DFT results

Ho3 S6 Sc1 (R3) / r²SCAN+rVV10 / volumetric mass density: 5.13 g cm⁻³ / formation energy ΔE$_{cp}$ relative to the most competing phases: 38 meV per atom
Be1 La1 Si3 Th1 (Imm2) / r²SCAN+rVV10 / volumetric mass density: 6.38 g cm⁻³ / formation energy ΔE$_{cp}$ relative to the most competing phases: 15 meV per atom / cohesion energy: 5.52 eV atom⁻¹ / DOS at the Fermi level: 0.36 per eV per atom
Ca1 Cl6 Li1 Rh1 (R3) / r²SCAN / volumetric mass density: 2.78 g cm⁻³ / cohesion energy: 3.62 eV atom⁻¹
Al2 Na1 P1 S6 (I4/mcm) / r²SCAN / volumetric mass density: 1.95 g cm⁻³ / cohesion energy: 3.92 eV atom⁻¹